formula, symmetry, case, method, remark, result
HgCd2O3, R-3m, p-type carriers, HSE06+SOC, -, Seebeck coefficient at 900 K (doping 1e+18 per cm³) 818 μV/K; Seebeck coefficient at 900 K (doping 1e+19 per cm³) 628 μV/K; Seebeck coefficient at 900 K (doping 1e+20 per cm³) 430 μV/K; Seebeck coefficient at 900 K (doping 1e+21 per cm³) 232 μV/K
YSe2, P2_1/c, electrons as charge carriers, HSE06+SOC, -, Seebeck coefficient at 900 K (doping 1e+18 per cm³) 149 μV/K; Seebeck coefficient at 900 K (doping 1e+19 per cm³) -220 μV/K; Seebeck coefficient at 900 K (doping 1e+20 per cm³) -137 μV/K
Ba2BN2F, Pnma, p-type carriers, HSE06+SOC, -, Seebeck coefficient at 900 K (doping 1e+18 per cm³) 771 μV/K; Seebeck coefficient at 900 K (doping 1e+19 per cm³) 572 μV/K; Seebeck coefficient at 900 K (doping 1e+20 per cm³) 376 μV/K; Seebeck coefficient at 900 K (doping 1e+21 per cm³) 188 μV/K
BaSrBiSbO6, R3, electrons as charge carriers, HSE06+SOC, -, Seebeck coefficient at 900 K (doping 1e+18 per cm³) -661 μV/K; Seebeck coefficient at 900 K (doping 1e+19 per cm³) -463 μV/K; Seebeck coefficient at 900 K (doping 1e+20 per cm³) -272 μV/K; Seebeck coefficient at 900 K (doping 1e+21 per cm³) -117 μV/K
GaAlTe3, Cc, p-type carriers, HSE06+SOC, -, Seebeck coefficient at 900 K (doping 1e+18 per cm³) 615 μV/K; Seebeck coefficient at 900 K (doping 1e+19 per cm³) 420 μV/K; Seebeck coefficient at 900 K (doping 1e+20 per cm³) 237 μV/K; Seebeck coefficient at 900 K (doping 1e+21 per cm³) 96 μV/K
InAlSb2, I-42d, electrons, HSE06+SOC, -, Seebeck coefficient at 900 K (doping 1e+18 per cm³) -584 μV/K; Seebeck coefficient at 900 K (doping 1e+19 per cm³) -392 μV/K; Seebeck coefficient at 900 K (doping 1e+20 per cm³) -222 μV/K; Seebeck coefficient at 900 K (doping 1e+21 per cm³) -102 μV/K
Sr2Ca2Bi2S, I4/mmm, p-type carriers, r²SCAN+SOC, "The undoped crystal's own electrons and holes change the coefficient by 10 μV/K or more up to 10¹⁸ per cm³ at 900 K, and the second set's often at heavier doping and lower temperature too. Those values hang on the gap, and on giving electrons and holes the same relaxation time. r2SCAN usually makes a gap too narrow", Seebeck coefficient at 900 K (doping 1e+18 per cm³) 316 μV/K; Seebeck coefficient at 900 K (doping 1e+19 per cm³) 351 μV/K; Seebeck coefficient at 900 K (doping 1e+20 per cm³) 182 μV/K; Seebeck coefficient at 900 K (doping 1e+21 per cm³) 50 μV/K
Li5GaS4, P2_1/m, p-type carriers, HSE06+SOC, -, Seebeck coefficient at 900 K (doping 1e+18 per cm³) 680 μV/K; Seebeck coefficient at 900 K (doping 1e+19 per cm³) 482 μV/K; Seebeck coefficient at 900 K (doping 1e+20 per cm³) 290 μV/K; Seebeck coefficient at 900 K (doping 1e+21 per cm³) 134 μV/K
ZrGeTe4, Cmc2_1, electrons as charge carriers, r²SCAN+SOC, "The undoped crystal's own electrons and holes change the coefficient by 10 μV/K or more up to 10¹⁹ per cm³ at 600 K and up to 10¹⁹ at 900 K, and the second set's often at heavier doping and lower temperature too. Those values hang on the gap, and on giving electrons and holes the same relaxation time. r2SCAN usually makes a gap too narrow. HSE06 gives these bands a gap of 0.62 eV", Seebeck coefficient at 900 K (doping 1e+18 per cm³) -48 μV/K; Seebeck coefficient at 900 K (doping 1e+19 per cm³) -198 μV/K; Seebeck coefficient at 900 K (doping 1e+20 per cm³) -245 μV/K; Seebeck coefficient at 900 K (doping 1e+21 per cm³) -92 μV/K
corundum-type Mg4Ta2O9, -, p-type carriers, HSE06+SOC, -, Seebeck coefficient at 900 K (doping 1e+18 per cm³) 822 μV/K; Seebeck coefficient at 900 K (doping 1e+19 per cm³) 624 μV/K; Seebeck coefficient at 900 K (doping 1e+20 per cm³) 426 μV/K; Seebeck coefficient at 900 K (doping 1e+21 per cm³) 230 μV/K
CaZnSn, P6_3/mmc, p-type carriers, r²SCAN+SOC, "The undoped crystal's own electrons and holes change the coefficient by 10 μV/K or more up to 10²⁰ per cm³ at 300 K, up to 10²⁰ at 600 K and up to 10²⁰ at 900 K, and the second set's often at heavier doping and lower temperature too. Those values, of which some even have their sign reversed, hang on the overlap, and on giving electrons and holes the same relaxation time. r2SCAN can close a real gap. HSE06 gives these bands no gap", Seebeck coefficient at 900 K (doping 1e+18 per cm³) -57 μV/K; Seebeck coefficient at 900 K (doping 1e+19 per cm³) -56 μV/K; Seebeck coefficient at 900 K (doping 1e+20 per cm³) -43 μV/K; Seebeck coefficient at 900 K (doping 1e+21 per cm³) 61 μV/K
La5GaSe8, I-4, electrons as charge carriers, r²SCAN+SOC, -, Seebeck coefficient at 900 K (doping 1e+18 per cm³) -664 μV/K; Seebeck coefficient at 900 K (doping 1e+19 per cm³) -470 μV/K; Seebeck coefficient at 900 K (doping 1e+20 per cm³) -283 μV/K; Seebeck coefficient at 900 K (doping 1e+21 per cm³) -148 μV/K
As2Se2S, R-3m, p-type carriers, HSE06+SOC, -, Seebeck coefficient at 900 K (doping 1e+18 per cm³) 443 μV/K; Seebeck coefficient at 900 K (doping 1e+19 per cm³) 508 μV/K; Seebeck coefficient at 900 K (doping 1e+20 per cm³) 317 μV/K; Seebeck coefficient at 900 K (doping 1e+21 per cm³) 138 μV/K
Ba3Sc2O5S, P4/mmm, p-type carriers, HSE06+SOC, -, Seebeck coefficient at 900 K (doping 1e+18 per cm³) 737 μV/K; Seebeck coefficient at 900 K (doping 1e+19 per cm³) 539 μV/K; Seebeck coefficient at 900 K (doping 1e+20 per cm³) 343 μV/K; Seebeck coefficient at 900 K (doping 1e+21 per cm³) 160 μV/K
BaCa2In6O12, P-6, electrons as charge carriers, r²SCAN+SOC, -, Seebeck coefficient at 900 K (doping 1e+18 per cm³) -473 μV/K; Seebeck coefficient at 900 K (doping 1e+19 per cm³) -278 μV/K; Seebeck coefficient at 900 K (doping 1e+20 per cm³) -111 μV/K
In5As3S3, Pmm2, electrons as charge carriers, HSE06+SOC, -, Seebeck coefficient at 900 K (doping 1e+18 per cm³) -376 μV/K; Seebeck coefficient at 900 K (doping 1e+19 per cm³) -192 μV/K; Seebeck coefficient at 900 K (doping 1e+20 per cm³) -69 μV/K